We ran r²SCAN+rVV10 on cadmium incorporated on the zinc sublattice in Mn1 O6 Ti2 Zn1 (R3) (1 in 4) and found that its energy of substitution is 0.77 eV.
We ran r²SCAN+U+rVV10 on Br6 Mn1 Na3 (C2/c) and found that its fully spin-polarised energy range at the top of the valence band is 0.59 eV and its width of the fully spin-polarized energy window above the CBM is 3.17 eV.
When Cr2 O5 Ti1 (C2/c) is calculated with HSE, the computed VBM–CBM gap is 3.20 eV.
We ran r²SCAN+rVV10 on Au6 Cs1 Rb3 S5 (P31m) and found that its 5p-projected electron count per Cs site in the occupied bands is 6.0, its centroid of the occupied Cs 5p PDOS (E_VBM = 0) is -7.86 eV, its 4p-projected electron count per Rb site in the occupied bands is 6.0, its centroid of the occupied Rb 4p PDOS (E_VBM = 0) is -10.67 eV, its 5d-projected electron count per Au site in the occupied bands is 9.6 and its centroid of the occupied Au 5d PDOS (E_VBM = 0) is -3.11 eV.
We ran G0W0 with spin-orbit coupling on Hg2CdS3 (Cc) and found that its computed VBM–CBM gap is 0.80 eV.
We ran r²SCAN on strontium incorporated on the calcium sublattice (8-fold site) in Ca4 Ir1 O6 (R-3c) (1 in 16) and found that its length of lattice vector a is 9.376 Å, its cell length c is 11.17 Å, its ⟨d⟩ from the doped site to its 8 NNs is 2.586 Å and its relative variation of the volume per atom is 1.190 %.
When Sb1 Sc5 Se4 (Immm) is calculated with r²SCAN, the density of states at the Fermi level with spin-orbit coupling is 0.57 per eV per atom.
We ran r²SCAN on ordered Ba0.5Ca0.5 (P4/nmm) and found that its intraband plasma frequency is 1.64 eV, its RMS Fermi velocity is 2.80 ×10⁵ m/s, its ρλ is 55.7 ×10⁻¹⁶ Ω m², its minimum plasma frequency is 1.55 eV, its maximum Drude plasma frequency is 1.80 eV and its ρ0λ along the best axis is 46.7 ×10⁻¹⁶ Ω m².